formula, space group, method, result
CaSe2, I4/mmm, MACE-MPA-0 (machine-learned potential), unit cell volume 176.1 Å³; number of atoms in the cell 6; volume per atom 29.34 Å³
Ag10Si4O13, P-1, r²SCAN, unit cell volume 734.9 Å³; number of formula units Z 2; volume per atom 13.61 Å³
La3NOSeS, Cm, r²SCAN, unit cell volume (Z = 4) 664.3 Å³; volume per atom 23.72 Å³
TiVO3, R-3, r²SCAN, "unit cell volume (hexagonal axes, Z = 6) 308.4 Å³; volume per atom 10.28 Å³"
Co5Pd, P-3m1, MEAM (force field), unit cell volume 70.86 Å³; number of formula units Z 1
Mg2PtAl3, P63/mmc, r²SCAN, unit cell volume 202.9 Å³; number of atoms in the cell 12
CrVO5, Pmn21, r2SCAN+rVV10, unit cell volume (Z = 2) 174.4 Å³; volume per atom 12.46 Å³
CaCu2Si, R-3m, PET-MAD-S 1.6 (machine-learned potential), "unit cell volume (hexagonal axes, 12 atoms) 214.4 Å³"
cubic perovskite CsCdBr3, Pm-3m, GGA-PBEsol, unit cell volume 164.3 Å³; number of atoms in the cell 5
CsHS, I4mm, PBE0, unit cell volume (Z = 2) 205.4 Å³
GeSi3O8, P-4, GGA-PBEsol, unit cell volume 183.6 Å³; number of formula units Z 1
SrYPd2, Pmmn, r²SCAN, unit cell volume 199.4 Å³; number of atoms in the cell 8